First-principles data

In4Ba9N(1 1 0) slab (space group I4/m), terminated by Ba over In by r2SCAN => work function 2.1 eV
C13H20N2O (space group P-1), Cl-for-O substitution (Cl_O), μ_i fixed by the host's decomposition phases by r²SCAN+rVV10 with HSE06 band edges => formation energy with Fermi level in mid gap 3.27 eV
ZnPd2Y3 (space group P4/mmm) by r2SCAN => width of hyperbolic range 0.00 eV, mean interband ε2 from 800 to 2500 nm 34
Ba2Pd6PtP (space group C2/m) by r2SCAN => resistivity times mean free path along worst axis 35.6 ×10⁻¹⁶ Ω m²
Pd3NiV2 (space group Pmm2) by r2SCAN => mean Bader charge (V) 1.11 e, mean Bader charge (Ni) -0.31 e, mean Bader charge (Pd) -0.64 e
Ga6Mn6Hf (space group Imm2) by r2SCAN (remark: metallic, and in good metals electrons carry most of the heat) => bulk over shear modulus 1.35, longitudinal sound speed 4.84 km/s, transverse sound speed 2.95 km/s, mean sound speed 3.26 km/s, Debye temperature 394 K, minimum lattice thermal conductivity 0.98 W/(m K)
Cu2Co (space group P-62m), in the CoAl2 lattice by HISS => net moment 0.7 μB per atom
NbSe5 (space group Cmcm), sheet, 2 layers by rVV10 => cleavage energy 0.4 J/m²